DFT results

Y₅AsSb₄ (space group I4/mmm, No. 139) was studied in r2SCAN meta-GGA, where its unit cell volume equals 578.2 Å³ and its number of formula units Z equals 2. Ca2Ru2O7 (space group Ima2) was studied in r2SCAN meta-GGA, where its unit cell volume (44 atoms) equals 533.3 Å³ and its volume per atom equals 12.12 Å³. Within r2SCAN+rVV10, Pb₄CuSe₂Te₃ (space group I4mm, No. 107) is found to have a unit cell volume (20 atoms) of 586.9 Å³. TaMo₃S₆Se₂ (space group Pm, No. 6) was studied in PBE+D3(BJ), where its unit cell volume equals 218.5 Å³ and its number of atoms in the cell equals 12.